According to r2SCAN meta-GGA, Yb5Au3 (I4/mcm) has an E above hull of 0.0 meV per atom, a cohesive energy E_c of 3.34 eV per atom, a D(E_F) of 0.88 per eV per atom, a γ_bare of 16.64 mJ/(mol K²), a ρ_calc of 11.67 g cm⁻³ and a formation energy E_f calculated with spin–orbit coupling (SOC) of -0.826 eV per atom.

At the r2SCAN meta-GGA level, HfTa5Mn6 (Cmmm) shows an E above hull of 31 meV per atom, a cohesive energy E_c of 5.56 eV per atom, a D(E_F) of 0.37 per eV per atom, a γ_bare of 10.6 mJ/(mol K²), a ρ_calc of 13.67 g cm⁻³ and a formation energy E_f calculated with spin–orbit coupling (SOC) of -0.115 eV per atom.

At the r2SCAN meta-GGA level, La4NiGe3 (Pmm2) shows an E above hull of 128 meV per atom, a cohesive energy E_c of 4.75 eV per atom, a D(E_F) of 0.76 per eV per atom, a γ_bare of 14.40 mJ/(mol K²) and a ρ_calc of 6.58 g cm⁻³.

According to r2SCAN meta-GGA, Gd4IrCd (F-43m) has an E above hull of 0.0 meV per atom, a cohesive energy E_c of 4.56 eV per atom, a D(E_F) of 0.52 per eV per atom, a γ_bare of 7.38 mJ/(mol K²), a ρ_calc of 9.58 g cm⁻³ and a formation energy E_f calculated with spin–orbit coupling (SOC) of -0.503 eV per atom.

According to r2SCAN+rVV10, Cu2HgSnTe2Se2 (Fmm2) has an E above hull of 32 meV per atom, a cohesive energy E_c of 3.09 eV per atom, a D(E_F) of 0.04 per eV per atom, a γ_bare of 0.80 mJ/(mol K²), a ρ_calc of 6.61 g cm⁻³ and a formation energy E_f calculated with spin–orbit coupling (SOC) of -0.226 eV per atom.

At the r2SCAN meta-GGA level, Cr3Ni3Rh2 (Immm) shows an E above hull of 60 meV per atom, a cohesive energy E_c of 4.43 eV per atom, a D(E_F) of 0.86 per eV per atom, a γ_bare of 16.24 mJ/(mol K²) and a ρ_calc of 9.08 g cm⁻³.

According to r2SCAN meta-GGA, Ti5NiZn4 (P4/mmm) has an E above hull of 28 meV per atom, a cohesive energy E_c of 3.66 eV per atom, a D(E_F) of 0.69 per eV per atom, a γ_bare of 16.2 mJ/(mol K²) and a ρ_calc of 6.21 g cm⁻³.

According to r2SCAN+U, Ag3Mn4ZrO12 (Im-3) has an E above hull of 118 meV per atom, a D(E_F) of 0.18 per eV per atom, a γ_bare of 8.6 mJ/(mol K²) and a ρ_calc of 6.65 g cm⁻³.

According to r2SCAN meta-GGA, La4CoAu (C2/c) has an E above hull of 75 meV per atom, a cohesive energy E_c of 4.25 eV per atom, a D(E_F) of 0.98 per eV per atom, a γ_bare of 13.86 mJ/(mol K²), a ρ_calc of 7.23 g cm⁻³ and a formation energy E_f calculated with spin–orbit coupling (SOC) of -0.284 eV per atom.

According to r2SCAN+rVV10, AsP2 (C2/m) has an E above hull of 123 meV per atom, a cohesive energy E_c of 3.26 eV per atom, a D(E_F) of 0.11 per eV per atom, a γ_bare of 0.78 mJ/(mol K²) and a ρ_calc of 3.28 g cm⁻³.

At the r2SCAN meta-GGA level, Dy2CoSi2 (C2/m) shows an E above hull of 24 meV per atom, a D(E_F) of 0.48 per eV per atom, a γ_bare of 5.65 mJ/(mol K²), a ρ_calc of 7.81 g cm⁻³ and a μ_net without 4f moments of 0.00 μB per formula unit.

According to r2SCAN meta-GGA, VW2Ru5B2 (P4/mbm) has an E above hull of 41 meV per atom, a cohesive energy E_c of 6.71 eV per atom, a D(E_F) of 0.38 per eV per atom, a γ_bare of 8.9 mJ/(mol K²), a ρ_calc of 12.65 g cm⁻³ and a formation energy E_f calculated with spin–orbit coupling (SOC) of -0.260 eV per atom.

At the r2SCAN meta-GGA level, La2IrGa3 (Cm) shows an E above hull of 69 meV per atom, a cohesive energy E_c of 4.68 eV per atom, a D(E_F) of 0.59 per eV per atom, a γ_bare of 8.34 mJ/(mol K²), a ρ_calc of 8.35 g cm⁻³ and a formation energy E_f calculated with spin–orbit coupling (SOC) of -0.766 eV per atom.

At the r2SCAN meta-GGA level, TiNbMo4 (Cmmm) shows an E above hull of 0.0 meV per atom, a cohesive energy E_c of 5.75 eV per atom, a D(E_F) of 0.54 per eV per atom, a γ_bare of 7.68 mJ/(mol K²) and a ρ_calc of 9.07 g cm⁻³.

According to r2SCAN meta-GGA, Y2ScSi2 (P4/mbm) has an E above hull of 0.0 meV per atom, a cohesive energy E_c of 5.15 eV per atom, a D(E_F) of 0.54 per eV per atom, a γ_bare of 6.35 mJ/(mol K²) and a ρ_calc of 4.15 g cm⁻³.

At the r2SCAN meta-GGA level, BiTi4N2S (P-6m2) shows an E above hull of 107 meV per atom, a cohesive energy E_c of 5.56 eV per atom, a D(E_F) of 0.46 per eV per atom, a γ_bare of 8.72 mJ/(mol K²), a ρ_calc of 6.96 g cm⁻³ and a formation energy E_f calculated with spin–orbit coupling (SOC) of -1.351 eV per atom.

At the r2SCAN+rVV10 level, Ca2Lu2CSb2 (I4/mmm) shows an E above hull of 0.0 meV per atom, a cohesive energy E_c of 4.93 eV per atom, a D(E_F) of 0.03 per eV per atom, a γ_bare of 0.56 mJ/(mol K²), a ρ_calc of 6.50 g cm⁻³ and a formation energy E_f calculated with spin–orbit coupling (SOC) of -1.091 eV per atom.

At the r2SCAN meta-GGA level, CrCoNi2 (Pmmn) shows an E above hull of 96 meV per atom, a cohesive energy E_c of 4.30 eV per atom, a D(E_F) of 0.90 per eV per atom, a γ_bare of 8.48 mJ/(mol K²) and a ρ_calc of 8.63 g cm⁻³.

At the r2SCAN meta-GGA level, ScFe4Ga (F-43m) shows an E above hull of 135 meV per atom, a cohesive energy E_c of 4.35 eV per atom, a D(E_F) of 1.05 per eV per atom, a γ_bare of 14.88 mJ/(mol K²) and a ρ_calc of 6.78 g cm⁻³.

According to r2SCAN meta-GGA, V5Zn2 (I4/mmm) has an E above hull of 27 meV per atom, a cohesive energy E_c of 3.78 eV per atom, a D(E_F) of 0.59 per eV per atom, a γ_bare of 9.80 mJ/(mol K²) and a ρ_calc of 6.55 g cm⁻³.

According to r2SCAN meta-GGA, YMnAu4 (P4/mmm) has an E above hull of 55 meV per atom, a cohesive energy E_c of 4.07 eV per atom, a D(E_F) of 0.30 per eV per atom, a γ_bare of 4.32 mJ/(mol K²), a ρ_calc of 13.61 g cm⁻³ and a formation energy E_f calculated with spin–orbit coupling (SOC) of -0.574 eV per atom.

At the r2SCAN meta-GGA level, Ca2NiCuN (P4/mmm) shows an E above hull of 111 meV per atom, a cohesive energy E_c of 3.94 eV per atom, a D(E_F) of 0.38 per eV per atom, a γ_bare of 4.40 mJ/(mol K²) and a ρ_calc of 4.13 g cm⁻³.

At the r2SCAN meta-GGA level, Tl3Cu2MgF9 (P4/mmm) shows an E above hull of 30 meV per atom, a cohesive energy E_c of 3.84 eV per atom, a D(E_F) of 0.11 per eV per atom, a γ_bare of 4.1 mJ/(mol K²), a ρ_calc of 7.59 g cm⁻³ and a formation energy E_f calculated with spin–orbit coupling (SOC) of -2.227 eV per atom.

According to r2SCAN meta-GGA, La2IrAg (Pnma) has an E above hull of 48 meV per atom, a cohesive energy E_c of 5.03 eV per atom, a D(E_F) of 0.76 per eV per atom, a γ_bare of 7.16 mJ/(mol K²), a ρ_calc of 8.85 g cm⁻³ and a formation energy E_f calculated with spin–orbit coupling (SOC) of -0.546 eV per atom.

According to r2SCAN meta-GGA, LaRh2GaSi (I4mm) has an E above hull of 0.0 meV per atom, a cohesive energy E_c of 5.50 eV per atom, a D(E_F) of 0.51 per eV per atom, a γ_bare of 6.00 mJ/(mol K²) and a ρ_calc of 8.05 g cm⁻³.

At the r2SCAN meta-GGA level, CaLa2InC (P4/mmm) shows an E above hull of 89 meV per atom, a cohesive energy E_c of 4.36 eV per atom, a D(E_F) of 1.02 per eV per atom, a γ_bare of 12.05 mJ/(mol K²) and a ρ_calc of 5.33 g cm⁻³.

At the r2SCAN meta-GGA level, Ti5WC5 (C2/m) shows an E above hull of 73 meV per atom, a cohesive energy E_c of 7.13 eV per atom, a D(E_F) of 0.40 per eV per atom, a γ_bare of 10.4 mJ/(mol K²), a ρ_calc of 6.63 g cm⁻³ and a formation energy E_f calculated with spin–orbit coupling (SOC) of -0.813 eV per atom.

According to r2SCAN meta-GGA, LaZr2 (Cmcm) has an E above hull of 113 meV per atom, a cohesive energy E_c of 4.99 eV per atom, a D(E_F) of 0.64 per eV per atom, a γ_bare of 4.50 mJ/(mol K²) and a ρ_calc of 6.42 g cm⁻³.

At the r2SCAN meta-GGA level, Ti2IrPtCu2Al2 (P-4m2) shows an E above hull of 0.0 meV per atom, a cohesive energy E_c of 5.39 eV per atom, a D(E_F) of 0.66 per eV per atom, a γ_bare of 12.32 mJ/(mol K²), a ρ_calc of 9.78 g cm⁻³ and a formation energy E_f calculated with spin–orbit coupling (SOC) of -0.746 eV per atom.

According to r2SCAN meta-GGA, W2Ir9Pd (P4/mmm) has an E above hull of 26 meV per atom, a cohesive energy E_c of 7.23 eV per atom, a D(E_F) of 0.56 per eV per atom, a γ_bare of 16.0 mJ/(mol K²), a ρ_calc of 21.09 g cm⁻³ and a formation energy E_f calculated with spin–orbit coupling (SOC) of -0.217 eV per atom.

According to r2SCAN meta-GGA, SrMg3Cu2 (P6/mmm) has an E above hull of 60 meV per atom, a cohesive energy E_c of 2.51 eV per atom, a D(E_F) of 0.46 per eV per atom, a γ_bare of 6.54 mJ/(mol K²) and a ρ_calc of 3.64 g cm⁻³.

At the r2SCAN meta-GGA level, Nb4V2C3As3 (C2/c) shows an E above hull of 40 meV per atom, a cohesive energy E_c of 6.23 eV per atom, a D(E_F) of 0.40 per eV per atom, a γ_bare of 11.3 mJ/(mol K²) and a ρ_calc of 7.50 g cm⁻³.